DFT results

formula & space group & case & functional & remark & result \\
\hline
Y$_4$SiO$_8$ & #12 & - & GGA-PBEsol & doubtful & hole effective mass (harmonic mean over directions) 4.007 mₑ \\
Al$_2$BiScO$_6$ & #146 & - & SG4 & - & hole effective mass (harmonic mean over directions) 1.504 mₑ; E$_{mix}$ (ref. BiAlO$_3$ and ScAlO$_3$, both R3c) 38.09 meV atom⁻¹ \\
HfInNaF$_6$ & #149 & under biaxial strain of +3% in the (10$\bar{1}$0) plane, other dimensions fixed & AK13 & - & hole effective mass (harmonic mean over directions) 2.307 mₑ \\
Sr$_2$SbI & #166 & - & rev-vdW-DF2 & - & hole effective mass (harmonic mean over directions) 0.493 mₑ \\
Pb2Mg2As2O8ClF & C2 & - & GGA-PBEsol & doubtful & hole effective mass (harmonic mean over directions) 2.709 mₑ \\
Mg3Sn2ZnO6 & Pm & - & mTASK & - & hole effective mass (harmonic mean over directions) 1.926 mₑ \\
CaO$_4$Br$_2$ & #68 & - & r2SCAN+D3(BJ) & - & hole effective mass (harmonic mean over directions) 2.848 mₑ \\
aluminum niobate & #216 & - & LDA+U & doubtful & hole effective mass (harmonic mean over directions) 2.279 mₑ \\
ordered Ga$_{0.25}$Al$_{0.75}$As$_{0.5}$P$_{0.25}$Sb$_{0.25}$ & #8 & - & r2SCAN+D3(BJ) & - & hole effective mass (harmonic mean over directions) 0.241 mₑ; E$_{mix}$ (ref. GaAl$_3$P$_3$Sb and GaAl$_3$As$_3$Sb, both R3m) 2.529 meV atom⁻¹ \\
ScHgCsF$_6$ & #149 & in the CsHgGaF$_6$ lattice & r²SCAN & doubtful: two programs disagree under PBEsol & hole effective mass (harmonic mean over directions) 6.935 mₑ \\
TaLaBa$_2$O$_6$ & #148 & -0.75% axial strain in the [1$\bar{1}$00] direction & AM05 & doubtful & hole effective mass (harmonic mean over directions) 1.652 mₑ \\
B$_2$SbAs & #8 & +3% axial strain in the [100] direction & r²SCAN & - & hole effective mass (harmonic mean over directions) 0.272 mₑ; elastic strain energy 10.76 meV atom⁻¹; uniaxial stress σ (positive in tension) 7.163 GPa \\